First-principles data

[DFT (r2SCAN)] Sn₂PtPd₂ (Cmc2₁): optical reflectivity R at 450 nm = 52 %, optical reflectivity R at 550 nm = 57 %, optical reflectivity R at 633 nm = 57 %, optical reflectivity R at 650 nm = 57 %
[DFT-PBEsol] LiKTe (Pnma): frequency of the lowest Γ-point optical mode (negative values denote imaginary frequencies) = 52.41 1/cm, mean high-frequency relative permittivity = 4.828, zero-frequency electronic refractive index (directional average) = 2.197